* hexagonal HfNi<sub>3</sub>Ga<sub>2</sub> (P6<sub>3</sub>/mmc): r2SCAN meta-GGA elastic constant C<sub>11</sub> 291 GPa, elastic constant C<sub>12</sub> 140 GPa, elastic constant C<sub>13</sub> 112 GPa, elastic constant C<sub>33</sub> 263 GPa, elastic constant C<sub>44</sub> 64.2 GPa
* tetragonal ordered Ba<sub>0.8</sub>Sr<sub>0.2</sub>F<sub>2</sub> (I4/m): r2SCAN meta-GGA conduction-band effective mass parallel to the ab plane 0.53 m₀, electron effective mass along c 0.52 m₀
* Sc2Co5CuB2 (P4/mbm): r2SCAN meta-GGA average Bader volume per Sc atom 9.4 Å³, average Bader volume per Co atom 12.3 Å³, average Bader volume per Cu atom 12.8 Å³, average Bader volume per B atom 8.4 Å³
* orthorhombic PrMgSn (Pnma): r2SCAN meta-GGA bulk modulus B 57 GPa
* monoclinic Ni<sub>2</sub>MnTe<sub>6</sub> (C2/m): r2SCAN+rVV10 nickel 3d occupation number per atom 8.8, mean energy of the filled nickel 3d states measured from the Fermi level -2.69 eV, manganese 3d occupation number per atom 5.5, mean energy of the filled manganese 3d states measured from the Fermi level -3.42 eV, tellurium 5s occupation number per atom 1.9, mean energy of the filled tellurium 5s states measured from the Fermi level -11.60 eV
* cubic La<sub>4</sub>PS<sub>3</sub> (Pm-3m): r2SCAN+rVV10 reflectivity (450 nm) 21 %, reflectivity (550 nm) 13 %, reflectivity (633 nm) 14 %, reflectivity (650 nm) 19 %
* tetragonal Sr<sub>2</sub>ZnN<sub>2</sub> (I4/mmm): r2SCAN meta-GGA electron density-of-states effective mass 0.45 m₀, N<sub>c</sub> at room temperature 7.5e+18 cm^-3, E<sub>CB2</sub> − E<sub>CB1</sub> 1.32 eV, hole effective mass m<sub>p</sub>* 1.1 m₀, valence-band density-of-states effective mass 3.8 m₀, effective DOS N<sub>v</sub> (T = 300 K) 1.8e+20 cm^-3
* CdZnInOF5 (Pca21): r2SCAN+rVV10 energy separation to the next conduction band at the CBM 1.03 eV, smallest energy separation to the next band among states near the valence band maximum 0.00 eV, effective hole mass m<sub>h</sub>* along the direction of smallest mass 0.57 m₀, splitting between the spin-up and spin-down valence band maxima 0.00 eV, energy separation to the next band at the valence band maximum 0.00 eV
* monoclinic BaLa<sub>5</sub>Bi<sub>6</sub> (C2/m): r2SCAN+rVV10 mean Bader charge on barium atoms 1.25 e, mean Bader charge on lanthanum atoms 1.55 e, mean Bader charge on bismuth atoms -1.50 e
* orthorhombic CsRuOsO<sub>6</sub> (Imma), 189Os Mössbauer parameters: r2SCAN meta-GGA Os IS (vs. 189Ir source) -1.06 mm/s
* w-aluminum nitride, (Ga<sub>Al</sub>–Zr<sub>Al</sub>) defect complex: PBE0 donor level (+1/0) above E<sub>v</sub> 5.00 eV, acceptor level (0/-1) above E<sub>v</sub> 5.67 eV
* orthorhombic BaMgH<sub>4</sub> (Cmcm), hole carriers: HSE06+SOC largest ratio of power factor to scattering time at room temperature 3.0 ×10¹⁰ W/(m K² s), largest ratio of power factor to scattering time at 600 K 8.3 ×10¹⁰ W/(m K² s), largest ratio of power factor to scattering time at 900 K 15 ×10¹⁰ W/(m K² s)
* monoclinic HfI<sub>4</sub> (hafnium tetraiodide) (C2/c), Nb<sub>Hf</sub>, in the growth that favours it most: r2SCAN+rVV10 with HSE06 band edges (remark: further charges may be stable) charge-state +1 formation energy (E<sub>F</sub> at the VB maximum) 0.66 eV, charge-state 0 formation energy (E<sub>F</sub> at the VB maximum) 1.62 eV, charge-state -1 formation energy (E<sub>F</sub> at the VB maximum) 3.58 eV, charge-state -2 formation energy (E<sub>F</sub> at the VB maximum) 6.60 eV
* orthorhombic ordered K<sub>0.5</sub>Na<sub>0.5</sub>BiTi<sub>2</sub>O<sub>6</sub> (Amm2), Ge<sub>Bi</sub> (site 2 of 2), 1 in 4: r2SCAN meta-GGA (remark: doubtful: two programs disagree under PBEsol) c lattice constant 8.680 angstrom
* ReNiZn4Cd2 (P4/mmm): MACE-MPA-0 (machine-learned potential) single-crystal elastic constant C44 68.38 GPa, VRH Poisson's ratio 0.342, polycrystalline P-wave velocity 4.129 km/s, transverse wave speed c<sub>T</sub> in a polycrystalline solid 2.022 km/s, θ<sub>D</sub> from elastic constants 272.9 K
* orthorhombic ScTe<sub>2</sub> (Immm): r2SCAN+rVV10 Sc–Te nearest-neighbor distance 2.88 angstrom, first-neighbor distance r(Te–Te) 2.94 angstrom
* Ca2CoRhO6 (P-1), (010) surface, ending in Ca over O: r2SCAN meta-GGA vacuum work function 3.97 eV
* tetragonal Sc<sub>12</sub>ZnIn<sub>3</sub> (P4/mmm): r2SCAN meta-GGA scandium 3d occupation number per atom 1.9, mean energy of the filled scandium 3d states measured from the Fermi level -1.01 eV, zinc 3d occupation number per atom 9.9, mean energy of the filled zinc 3d states measured from the Fermi level -6.69 eV, indium 5s occupation number per atom 1.3, mean energy of the filled indium 5s states measured from the Fermi level -5.87 eV
* trigonal TaTi (P-3m1), 4 + 4 superlattice: r2SCAN meta-GGA cell volume per atom 17.9 Å3/atom
* MgY2CrB (P4/mmm): r2SCAN meta-GGA average DOS within approximately ±0.4 eV of the Fermi level 0.763 states/eV per atom, spin polarization near the Fermi level -39.95 %, Voigt–Reuss–Hill shear modulus 39.21 GPa, Young's modulus (Voigt–Reuss–Hill average) 97.78 GPa, single-crystal elastic constant C11 149.8 GPa, single-crystal elastic constant C12 11.43 GPa
* Ba2CaNpO6 (P21/c): r2SCAN meta-GGA μ_Np 1.01 Bohr magnetons
* hexagonal Co(0001)/Cr<sub>5</sub>B<sub>3</sub>(101) interface: r2SCAN+rVV10 interfacial work of separation 5.49 J/m^2, d<sub>min</sub> (film–substrate) 2.01 angstrom, junction contact potential 0.35 eV
* monoclinic MgMoF<sub>6</sub> (C2/m): HSE03 maximum local spin moment 1.271 Bohr magnetons
* tetragonal RbO<sub>4</sub>Cl (I-42m): r2SCAN meta-GGA (remark: without LO-TO splitting) highest optical phonon frequency at Γ 1060 1/cm